Ga1 Mg1 Mn1 Ru1 (space group #216)
functional: r²SCAN
permittivity at 633 nm (ε1): 3.0
permittivity at 633 nm (ε2): 23